DFT results

Formula & Symmetry & Functional & Vibrational entropy (50 K) [J/(mol K)] & Vibrational entropy (100 K) [J/(mol K)] & Vibrational entropy (200 K) [J/(mol K)] & Vibrational entropy (298 K) [J/(mol K)] & Vibrational entropy (600 K) [J/(mol K)] & Vibrational entropy (1000 K) [J/(mol K)] \\
\hline
Mg14ZnNiO16 & P4/mmm & r2SCAN+U & 6 & 51 & 250 & 458 & 931 & 1322 \\
NiMn2O6 & P-31m & r2SCAN+U & 4.5 & 25.2 & 85.5 & 144.0 & 276.3 & 385.2 \\